Calculated properties

MoTiN₂ (P6₃/mmc, No. 194) by r2SCANh -> cell volume V (Z = 2) 77.28 Å³
VAlRbF₆ (Imma, No. 74) by r2SCAN+U -> unit cell volume (Z = 4) 515.2 Å³, volume per atom 14.31 Å³
Pu₂AcRb₃Te₆ (C2/m, No. 12) by r2SCAN+rVV10 -> cell volume (24 atoms) 961.4 Å³
PdLi₂H₆ (Fm3̄m, No. 225) by PET-OMAD-S (machine-learned potential) -> volume of the unit cell 285.7 Å³, number of atoms in the cell 36
CaF2-type CoSi₂ by DFT (PBEsol) -> unit cell volume (Z = 4) 150.0 Å³
Hg₇S₂Te₅ (R3m, No. 160) by DFT (PBEsol) -> volume of the unit cell (hexagonal axes) 1340 Å³, number of atoms in the cell 42
FeCuNa₂O₄ (P1̄, No. 2) by r2SCAN+U -> unit cell volume 85.60 Å³, number of formula units Z 1
ZrS2I2 (P-1) by SevenNet-l3i5+D3(BJ) (machine-learned potential) -> volume of the conventional unit cell 289.5 Å³, number of atoms in the cell 10, volume per atom 28.95 Å³